Crystal, Symmetry, Functional, Result
MgMnGa4Se8, P-4, r²SCAN+rVV10, bulk modulus 41 GPa
SrP3, C2/m, HSE06+SOC, "undoped Seebeck coefficient (second, 600 K) -419 μV/K; undoped Seebeck coefficient (second, 900 K) -445 μV/K; undoped Seebeck coefficient (third, 600 K) -874 μV/K; undoped Seebeck coefficient (third, 900 K) -546 μV/K"